Computed values

crystal, symmetry, functional, result
trigonal PdAgNiSn2 intermetallic, "P3m1, #156", HISS, unit cell volume 90.43 Å³; number of atoms in the cell 5; volume per atom 18.09 Å³
hexagonal PdNiBi intermetallic, "P-62m, #189", DFT (PBEsol), unit cell volume 154.7 Å³; number of atoms in the cell 9; volume per atom 17.19 Å³
CSi2N4, P21/m, non-SCC DFTB (tight binding), unit cell volume 125.9 Å³; number of atoms in the cell 14
L21 MnRu2Si, -, RPBE, unit cell volume (16 atoms) 210.1 Å³
hexagonal InGa2P3 (indium gallium phosphide), "P6_3mc, #186", SevenNet-l3i5+D3(BJ) (machine-learned potential), unit cell volume 263.0 Å³; number of formula units Z 2; volume per atom 21.91 Å³
monoclinic Ag5CuSn2 intermetallic, "Pm, #6", DFT (r2SCAN), unit cell volume (Z = 2) 289.6 Å³; volume per atom 18.10 Å³
orthorhombic Ga6N (gallium nitride), "Immm, #71", hybrid DFT (HSE06), unit cell volume (28 atoms) 535.9 Å³
rhombohedral Nb3Mo3IrAl intermetallic, "R3, #146", MACE-MPA-0 (machine-learned potential), unit cell volume (hexagonal axes) 392.8 Å³; number of formula units Z 3
tetragonal YCaNO, "P4/mmm, #123", DFT (LDA), unit cell volume 54.63 Å³; number of atoms in the cell 4
tetragonal ZrTiPd2Sn2 intermetallic, "P-4m2, #115", DFT (r2SCAN), unit cell volume 123.5 Å³; number of atoms in the cell 6
tetragonal Ti2SiBiTe2, "P-4m2, #115", rVV10, unit cell volume (Z = 1) 134.6 Å³
monoclinic In2GaP3 (indium gallium phosphide), "Cm, #8", MACE-MPA-0 (machine-learned potential), unit cell volume 296.8 Å³; number of atoms in the cell 12; volume per atom 24.73 Å³
tetragonal W2NiPt intermetallic, "I4/mmm, #139", DFT (PBEsol), unit cell volume 451.7 Å³; number of atoms in the cell 32
monoclinic In2CaS3O, "Cm, #8", DFT (PBEsol), unit cell volume 291.7 Å³; number of atoms in the cell 14
orthorhombic SrBi2S4 (strontium bismuth sulfide), "Cmcm, #63", DFT (r2SCAN), unit cell volume 738.1 Å³; number of atoms in the cell 28; volume per atom 26.36 Å³
trigonal ZrNb3Al2C2 (zirconium niobium aluminum carbide), "P3m1, #156", DFT (r2SCAN), unit cell volume 121.3 Å³; number of formula units Z 1